half-Heusler NiZnSb
functional: Meep, on r2SCAN
wire-grid extinction ratio at 365 nm: 23.2 dB
wire-grid transmittance at 365 nm: 66 %

Ca4Nd2Pb2CO [#123], gap: HSE06, wavelength: 365, period: 100, width: 30, height: 150
functional: Meep, on r2SCAN
wire-grid extinction ratio at 365 nm: 33.9 dB
wire-grid transmittance at 365 nm: 64 %

Mn3FeGe2 [#38], gap: HSE06, wavelength: 365, period: 100, width: 30, height: 150
functional: Meep, on r2SCAN
wire-grid extinction ratio at 365 nm: 29.3 dB
wire-grid transmittance at 365 nm: 65 %

ThHfN2 [R-3m]
functional: Meep, on r2SCAN
wire-grid extinction ratio at 365 nm: 6.9 dB
wire-grid transmittance at 365 nm: 75 %